{"formula": "PbSn2HgTe4", "sg": "#74", "case": "62% unlike-species pairs, Imma ordering", "xc": "PET-OMat-S (machine-learned potential)", "bulk elastic modulus [GPa]": 39}
{"formula": "CaAgAl3", "sg": "#107", "xc": "r²SCAN", "bulk elastic modulus [GPa]": 70}